Computed values

Calculations on ThSr2F8 in I4/mmm, tetragonal with r²SCAN yield an effective mass of electrons of 15.00 m₀.
With r2SCAN+rVV10, we obtain for LiTl2CuSe2 in Ibam an effective mass of electrons of 0.27 m₀.
Calculations on TaRbAs2 in I-42d, tetragonal with r²SCAN yield an effective mass of electrons of 0.54 m₀.
Calculations on Nd2GeB2O8 in Pbcn, orthorhombic with r²SCAN yield an effective mass of electrons of 0.79 m₀.
Calculations on AlFeLa2O6 in I4/m, tetragonal with r²SCAN (remark: not the ground state; doubtful) yield an effective mass of electrons of 2.32 m₀.
Calculations on PdFr2F5 in P4/mmm, tetragonal with r²SCAN yield an effective mass of electrons of 0.80 m₀.
With r2SCAN+rVV10, we obtain for CrBeCs2S4 in Fddd, orthorhombic an effective mass of electrons of 9.50 m₀.
With GGA-PBEsol, we obtain for Sc3LuN2O3 in Cm, monoclinic an effective mass of electrons of 1.22 m₀.
Calculations on BiAlBa2O6 in Fm-3m, cubic with SCAN yield an effective mass of electrons of 0.13 m₀.
With r²SCAN, we obtain for Fe4V3NbSb4 in P-43m, cubic an effective mass of electrons of 0.57 m₀.
With r2SCAN+rVV10, we obtain for ScTlI4 in C2/m, monoclinic an effective mass of electrons of 1.20 m₀.
Calculations on Zn2CdRb3F9 in P-3m1, trigonal with r²SCAN yield an effective mass of electrons of 0.46 m₀.
With r2SCAN+rVV10, we obtain for Rb2LiPuCl6 in Fm-3m an effective mass of electrons of 30.00 m₀.
With r2SCAN+rVV10, we obtain for C10H20O2 in P2_1, monoclinic an effective mass of electrons of 3.70 m₀.
Calculations on Ag2ZnMgCs2Se4 in C222, orthorhombic with vdW-DF-cx yield an effective mass of electrons of 0.27 m₀.
Calculations on a sheet of WMo2S6 with GFN1-xTB (tight binding) yield an effective mass of electrons of 0.48 m₀.
Calculations on ZnSiSe3 in R-3, rhombohedral with HSE yield an effective mass of electrons of 0.15 m₀.
With r²SCAN, we obtain for MgTiF6 (magnesium hexafluorotitanate) in R-3, rhombohedral an effective mass of electrons of 28.00 m₀.
With BLYP+D3(BJ), we obtain for BaO4Br2 in Ccce, orthorhombic an effective mass of electrons of 0.71 m₀.
With r²SCAN, we obtain for HgCuSeCl in Pbam, orthorhombic an effective mass of electrons of 0.37 m₀.
With GGA-PBEsol, we obtain for Mg3STe2 in Imm2 an effective mass of electrons of 0.20 m₀.
Calculations on MgBH5 in C2/c, monoclinic with GGA-PBEsol yield an effective mass of electrons of 0.58 m₀.
With r²SCAN, we obtain for Np(BH4)3 in Fm-3c an effective mass of electrons of 15.00 m₀.
With r2SCAN+U, we obtain for V2Ti4O9 in Cc, monoclinic an effective mass of electrons of 12.00 m₀.
Calculations on C17H22B10 in P-1, triclinic (at 4 GPa) with rVV10 (remark: doubtful) yield an effective mass of electrons of 2.79 m₀.
Calculations on GeSiS4 in I-4 with r²SCAN yield an effective mass of electrons of 0.94 m₀.
With r2SCAN+rVV10, we obtain for anti-Ruddlesden-Popper Ca4Sb2O in I4/mmm, tetragonal an effective mass of electrons of 0.26 m₀.
With r²SCAN, we obtain for ErAl3C3 in P63/mmc an effective mass of electrons of 0.32 m₀.
Calculations on MnC2O6 in R-3, rhombohedral with HISS (remark: doubtful) yield an effective mass of electrons of 6.45 m₀.
With r²SCAN, we obtain for Cd2La3Sb3O14 in R-3m, rhombohedral an effective mass of electrons of 0.39 m₀.
With r2SCAN+rVV10, we obtain for RbLuMgSe3 in Cmcm an effective mass of electrons of 0.51 m₀.
With TASK, we obtain for CaBaNH in P6_3mc, hexagonal an effective mass of electrons of 2.75 m₀.